At the PBEsol level, GeSeO (space group P3$_1$, #144) shows a computed bandgap energy of 1.42 eV.
According to r2SCAN, SrLaIr$_2$Ge$_4$ (space group Amm2, #38) has an elastic stiffness constant C$_{44}$ of 41.9 GPa, an elastic stiffness constant C$_{55}$ of 40.8 GPa and an elastic stiffness constant C$_{66}$ of 27.4 GPa.